First-principles data

At the PBE level, Co2Mg in Fd-3m shows a volume of 13.4 Å³/atom. At the r2SCAN+rVV10 level, HO2Rh in Pmn2_1 shows a density of 6.93 g/cm³ and a cohesive energy of 4.53 eV/atom.